Simulation summary

Formula & Symmetry & Theory & Result \\
\hline
Ni$_{2}$PtSb$_{6}$ & P$\bar{3}$1m, trigonal & r²SCAN & mean Bader charge (Ni) -0.35 e; mean Bader charge (Pt) -0.86 e; mean Bader charge (Sb) 0.26 e \\
NbMnP$_{2}$ & Pnma, orthorhombic & r²SCAN & mean Bader charge (Nb) 1.34 e; mean Bader charge (Mn) 0.71 e; mean Bader charge (P) -1.02 e \\
RbClO$_{3}$ & R3m, rhombohedral & r²SCAN & mean Bader charge (Rb) 0.90 e; mean Bader charge (Cl) 2.15 e; mean Bader charge (O) -1.02 e \\
Y$_{5}$Co$_{2}$Ge & I4/mcm, tetragonal & r²SCAN & mean Bader charge (Y) 1.30 e; mean Bader charge (Co) -2.02 e; mean Bader charge (Ge) -2.48 e \\
Pt$_{15}$AlSn$_{4}$ & P4/mmm, tetragonal & r²SCAN & mean Bader charge (Pt) -0.47 e; mean Bader charge (Al) 2.15 e; mean Bader charge (Sn) 1.24 e \\
Mn2Pd4GaSn & R-3m & r²SCAN & mean Bader charge (Mn) 0.90 e; mean Bader charge (Pd) -0.69 e; mean Bader charge (Ga) 0.49 e; mean Bader charge (Sn) 0.46 e \\
Pt$_{4}$Au & R$\bar{3}$m, rhombohedral & r²SCAN & mean Bader charge (Pt) -0.01 e; mean Bader charge (Au) 0.04 e \\
U(BH4)3 & Fm-3c & r²SCAN & mean Bader charge (U) 2.08 e; mean Bader charge (B) 1.80 e; mean Bader charge (H) -0.62 e \\